Simulation summary

La4RhSb [C2/c] by r2SCAN => plasma frequency 1.72 eV, RMS Fermi velocity 2.17 ×10⁵ m/s, ρ_0λ product 39.3 ×10⁻¹⁶ Ω m², minimum unscreened plasma frequency 1.51 eV, largest principal plasma frequency 1.88 eV, ρλ product along the best axis 31.6 ×10⁻¹⁶ Ω m²
chalcopyrite magnesium silicon phosphide [I4̄2d, no. 122], vanadium-for-Mg substitution by r2SCAN with HSE06 band edges => PL band width W(300 K) for hole capture by the 0 state 0.28 eV